Simulation summary

| Crystal | Space group | Functional | Result |
|---|---|---|---|
| Al2S3 | Cc, no. 9 | PBEsol | volume of the unit cell 424.6 Å³; number of formula units Z 4 |
| As3P | P-1, no. 2 | r2SCAN+rVV10 | volume of the unit cell 181.3 Å³; number of formula units Z 2 |
| Rb3KAg2Sb2 | Pm | r2SCAN+rVV10 | volume of the unit cell 287.9 Å³; number of formula units Z 1 |
| TiMoN | I41md, no. 109 | MACE-MPA-0 (machine-learned potential) | volume of the unit cell (Z = 4) 145.9 Å³ |
| FeMo2O7 | P63/m, no. 176 | r2SCAN+U | volume of the unit cell (Z = 2) 382.8 Å³ |
| ZnF2 | Fm-3m, no. 225 | r²SCAN | volume of the unit cell 124.5 Å³; number of atoms in the cell 12 |
| SrBe4CdAs4 | P-3m1, no. 164 | HSE06 | volume of the unit cell 178.6 Å³; number of atoms in the cell 10 |
| CdZnSnGeO6 | R3, no. 146 | MACE-MPA-0 (machine-learned potential) | volume of the unit cell (hexagonal axes) 356.2 Å³; number of atoms in the cell 30; volume per atom 11.87 Å³ |